Computed values

With r²SCAN, we obtain for intermetallic Ca3Ag7Zn2 (R-3m) a volume of the conventional unit cell (hexagonal axes, 36 atoms) of 743.0 Å³ and a volume per atom of 20.64 Å³. With PET-OMat-S (machine-learned potential), we obtain for vanadium tungsten carbide (V3WC4) (Fmm2) a unit cell volume of 305.6 Å³, a number of formula units Z of 4 and a volume per atom of 9.550 Å³. With GGA-PBEsol, we obtain for indium gallium aluminum antimonide (InGaAlSb3) (Pmm2) a conventional cell volume of 367.8 Å³ and a number of atoms in the cell of 12. Calculations on cubic Laves phase Pd2Sr with r²SCAN yield a unit cell volume (24 atoms) of 485.0 Å³. With SOGGA, we obtain for intermetallic La2ZnGa (Pmm2) a unit cell volume (Z = 1) of 95.96 Å³. With r²SCAN, we obtain for niobium tungsten vanadium carbide (NbWVC3) (Amm2) a unit cell volume of 125.2 Å³ and a number of atoms in the cell of 12. With r²SCAN, we obtain for intermetallic YPd2AgGa2 (P-3m1) a unit cell volume of 107.3 Å³, a number of formula units Z of 1 and a volume per atom of 17.88 Å³. Calculations on Ba2WPN5 (Pm) with r²SCAN yield a unit-cell volume of 335.2 Å³ and a number of formula units Z of 2.